bismite (Bi2O3), temperature: 100, grain: 2; r2SCAN+rVV10; c-axis lattice thermal conductivity at 100 K from the Boltzmann transport equation with r2SCAN 6.59 W/mK